Simulation summary

| Compound | Space group | System | Method | Remark | Result |
|---|---|---|---|---|---|
| LiFeCr4S8 | P-1 | - | DFT-r2SCAN | - | maximum atomic magnetic moment μ_max 3.70 μB; spontaneous magnetization 0.34 T; energy advantage of parallel spin alignment over the best alternative arrangement -79 meV per magnetic atom |
| BaZn(CO3)F2 | P63/m | - | DFT-r2SCAN | - | incompressibility 70 GPa |
| beta-NaFeO2-type MgSnN2 | - | (100) face, MgSnN2-terminated, with MgSnN2 beneath | DFT-r2SCAN | - | Δz of surface Sn (positive away from the slab center) -0.27 angstrom; Δz of surface Mg (positive away from the slab center) -0.16 angstrom |
| SrNi2Zn2 | I4/mmm | - | DFT-r2SCAN | - | Ni quadrupolar coupling magnitude 2.58 MHz; highest-frequency Ni NQR line 1.29 MHz; electric field gradient Vzz at Zn 1.46 ×10²¹ V/m²; EFG asymmetry (Zn) 0.00; Zn quadrupolar coupling magnitude 4.30 MHz; highest-frequency Zn NQR line 1.29 MHz |
| CsCd2VCl8 | P-1 | - | r²SCAN+U+rVV10 | - | electron effective mass m* 6.50 m_0 |
| MgCdHgZnSe4 | Pm | - | MACE-MPA-0 (machine-learned potential) | without LO-TO splitting | ω_max(Γ) 260 1/cm |
| CdH3SI3 | Pm | - | r²SCAN+rVV10 | - | ΔE_hull 40 meV/atom; atomisation energy per atom 2.29 eV atom⁻¹; ρ_calc 3.84 g cm⁻³; formation energy per atom including spin-orbit coupling -0.309 eV atom⁻¹ |
| YF3 | P63/m | S on the F site (SF) | r²SCAN with HSE06 band edges | further charges may be stable | full width at half maximum of the emission band at 300 K for electron capture at charge 0 0.72 eV |